Simulation summary

[r²SCAN] Zr4Nb2C3P3 [C2/c]: volume of the conventional unit cell = 719.5 Å³, number of formula units Z = 4, volume per atom = 14.99 Å³